Calculated properties

Rh2IrTi [P4/mmm, tetragonal]
functional: HSEsol
volume of the conventional unit cell (4 atoms): 54.26 Å³

antifluorite Na2Te
functional: LDA
unit cell volume (Z = 4): 365.3 Å³
volume per atom: 30.44 Å³

In4As3Sb [Pmm2, orthorhombic]
functional: PBEsol
unit-cell volume: 238.2 Å³
number of formula units Z: 1

CuNi3N [Pm-3m, cubic]
functional: PBEsol
cell volume: 50.00 Å³
number of formula units Z: 1

SnTiSr2O6 [I4/m, tetragonal]
functional: CHGNet 0.3.0+D3(BJ) (machine-learned potential)
cell volume V: 253.8 Å³
number of atoms in the cell: 20

Sb2Te3 [C2/c, monoclinic]
functional: PET-OMAD-S (machine-learned potential)
cell volume V: 617.6 Å³
number of atoms in the cell: 20

CrVW2O8 [Cmmm]
functional: r2SCAN+U
conventional cell volume (Z = 2): 259.2 Å³

TaVS5 [I4mm]
functional: PET-MAD-S 1.6 (machine-learned potential)
unit cell volume: 442.6 Å³
number of atoms in the cell: 14

VTaO5 [Pm, monoclinic]
functional: PBE
unit cell volume: 90.16 Å³
number of formula units Z: 1

Ga5InN6 [R3, rhombohedral]
functional: PBE
unit cell volume (hexagonal axes, 36 atoms): 447.1 Å³

HgTiB [P-3m1, trigonal]
functional: PBE
volume of the conventional unit cell (6 atoms): 86.40 Å³
volume per atom: 14.40 Å³

TiTa2Nb4 [C2/m]
functional: PET-OMat-S (machine-learned potential)
unit cell volume (14 atoms): 253.8 Å³